DFT results

1. Tl4CdNb2O8 (P-4): an independent-particle absorption spectrum (r2SCAN, shifted to HSE06's gap) optical birefringence at 589 nm 0.151